Q: What does r2SCAN+rVV10 give for tetragonal Ba$_{8}$P$_{5}$At (I$\bar{4}$, tetragonal)?
A: The E above hull is 0.0 meV atom⁻¹, the calculated density is 5.02 g/cm^3 and the formation energy E$_{f}$ calculated with spin–orbit coupling (SOC) is -1.354 eV/atom.

Q: What does DFT-r2SCAN give for Ag4SeF3 (I4/mmm)?
A: The modulus of rigidity is 7.5 GPa, the modulus of elasticity in tension is 21.8 GPa, the Poisson ratio (ν) is 0.45, the calculated density is 7.29 g/cm^3, the K is 78.6 GPa and the universal elastic anisotropy index is 16.

Q: What does DFT-r2SCAN give for tetragonal Y$_{4}$IrAg$_{3}$ (P4/mmm, tetragonal)?
A: The imaginary part of the interband dielectric function at 3 eV is 6.9 and the imaginary part of the interband dielectric function at 5 eV is 8.3.

Q: What does DFT (LDA) give for hexagonal RbLa$_{2}$TlSe$_{4}$ (P$\bar{6}$m2, hexagonal) (remark: doubtful: it includes the strain energy of another functional's geometry)?
A: The ΔH$_{f}$ is -1.57 eV/atom.

Q: What does DFT-r2SCAN give for orthorhombic SrYAl$_{6}$ (Pmm2, orthorhombic)?
A: The bulk modulus B$_{0}$ is 60 GPa.

Task: estimate the Stillinger-Weber (force field) result for Zn2SSe (I-42d) (+1% biaxial strain in the (110) plane) (remark: without LO-TO splitting).
Answer: ω$_{max}$(Γ) 438 cm⁻¹

Q: What does DFT-r2SCAN give for hexagonal Nb$_{3}$Ir$_{2}$In$_{3}$ (P$\bar{6}$2m, hexagonal)?
A: The In 5p orbital occupancy per atom is 2.2 and the occupied In 5p band center relative to the Fermi level is -3.59 eV.

Task: estimate the HSE06 with spin–orbit coupling result for BaAl2As2 (P21/c).
Answer: S$_{undoped}$(900 K) -170 μV/K

Q: What does DFT-r2SCAN give for Sr2IrNbO6 (C2/m)?
A: The calculated density is 7.32 g/cm^3.

Q: What does r2SCAN+U give for triclinic ZnVF$_{6}$ (P$\bar{1}$, triclinic)?
A: The E above hull is 0.0 meV atom⁻¹ and the calculated density is 3.88 g/cm^3.

Q: What does r2SCAN+rVV10 with HSE06 band edges give for the orthorhombic Gd$_{3}$GaO$_{6}$(110)/cubic YN(100) interface (remark: 4f levels left out)?
A: The valence band offset E$_{v}$(Gd$_{3}$GaO$_{6}$) − E$_{v}$(YN) is -2.43 eV and the conduction band offset E$_{c}$(Gd$_{3}$GaO$_{6}$) − E$_{c}$(YN) is 1.83 eV.

Q: What does DFT-r2SCAN give for LaMn2Si2 (I4/mmm)?
A: The average QTAIM charge of La is 1.48 e, the average QTAIM charge of Mn is 0.36 e and the average QTAIM charge of Si is -1.10 e.

Q: What does DFT-HSE06 give for the (001) face of tetragonal ordered Ta$_{0.5}$Nb$_{0.5}$C (I4$_{1}$/amd, tetragonal) (4.4 Å film)?
A: The calculated band gap E$_{g}$ is 0.00 eV.

Task: estimate the r2SCAN+rVV10 shifted to the HSE06 gap result for InSiPo (R-3m).
Answer: calculated excess of the optical onset over the energy gap 0.92 eV, lowest photon energy with direct absorption coefficient α$_{dir}$ ≥ 10 μm⁻¹ 2.14 eV, direct contribution to the absorption coefficient at 589 nm 8.6 per μm and ideal solar cell efficiency for a 0.5 μm thick absorber with direct absorption only 8.8 %

Task: estimate the DFT-r2SCAN result for rhombohedral RbCu(BF$_{4}$)$_{2}$ (R$\bar{3}$, rhombohedral).
Answer: electron DOS effective mass 0.72 m_0, N$_{C}$ (300 K) 1.5e+19 cm⁻³, energy separation between the two lowest conduction bands 2.86 eV and E(VB) − E(VB−1) 0.00 eV

Task: estimate the r2SCAN+rVV10 with HSE06 band edges result for the trigonal SiO$_{2}$(10$\bar{1}$0)/orthorhombic MgB$_{7}$(011) interface.
Answer: valence band offset E$_{v}$(SiO$_{2}$) − E$_{v}$(MgB$_{7}$) -3.40 eV and conduction band offset E$_{c}$(SiO$_{2}$) − E$_{c}$(MgB$_{7}$) 2.31 eV